Simulation summary

monoclinic NpU2Tl3Te6 in C2/m; r2SCAN+rVV10 shifted to the HSE06 gap; calculated excess of the optical onset over the energy gap: 0.12 eV; direct absorption onset at α = 10 μm⁻¹: 1.14 eV; α_direct at λ = 589 nm: 10 per μm; ideal solar cell efficiency for a 0.5 μm thick absorber with direct absorption only: 28.5 %
Ag3GeF9 in C2/c; r2SCAN shifted to the HSE06 gap; calculated excess of the optical onset over the energy gap: 0.05 eV; direct absorption onset at α = 10 μm⁻¹: 1.12 eV; ideal solar cell efficiency for a 0.5 μm thick absorber with direct absorption only: 30.3 %
monoclinic NpAg2Y2S6 in C2/m; r2SCAN shifted to the HSE06 gap; calculated excess of the optical onset over the energy gap: 0.11 eV; direct absorption onset at α = 10 μm⁻¹: 3.35 eV; α_direct at λ = 589 nm: 0.00 per μm; ideal solar cell efficiency for a 0.5 μm thick absorber with direct absorption only: 13.8 %
rhombohedral HfMgTl2O6 in R3; r2SCAN shifted to the HSE06 gap; calculated excess of the optical onset over the energy gap: 0.34 eV; direct absorption onset at α = 10 μm⁻¹: 3.20 eV; α_direct at λ = 589 nm: 0.00 per μm; ideal solar cell efficiency for a 0.5 μm thick absorber with direct absorption only: 10.5 %
rhombohedral Np3PaLi3S8 in R-3m; r2SCAN shifted to the HSE06 gap; calculated excess of the optical onset over the energy gap: 0.17 eV; direct absorption onset at α = 10 μm⁻¹: 2.20 eV; α_direct at λ = 589 nm: 6.3 per μm; ideal solar cell efficiency for a 0.5 μm thick absorber with direct absorption only: 26.1 %
monoclinic germanium arsenide; r2SCAN+rVV10 shifted to the HSE06 gap; calculated excess of the optical onset over the energy gap: 0.36 eV; direct absorption onset at α = 10 μm⁻¹: 2.07 eV; α_direct at λ = 589 nm: 10 per μm; ideal solar cell efficiency for a 0.5 μm thick absorber with direct absorption only: 24.7 %
monoclinic BiRaO3 in C2/m; r2SCAN shifted to the HSE06 gap; calculated excess of the optical onset over the energy gap: 1.25 eV; direct absorption onset at α = 10 μm⁻¹: 1.71 eV; α_direct at λ = 589 nm: 47 per μm; ideal solar cell efficiency for a 0.5 μm thick absorber with direct absorption only: 3.7 %
BaAgScSeS2 in Cmcm; r2SCAN shifted to the HSE06 gap; calculated excess of the optical onset over the energy gap: 0.20 eV; direct absorption onset at α = 10 μm⁻¹: 3.02 eV; α_direct at λ = 589 nm: 0.23 per μm; ideal solar cell efficiency for a 0.5 μm thick absorber with direct absorption only: 14.4 %